CuAu-I ordered InGaAs2 in P-4m2 / r2SCAN+rVV10 / lowest phonon frequency ω_min across Γ (acoustic modes excluded) and the cell-doubling q-points in vdW-inclusive r2SCAN: 45 cm^-1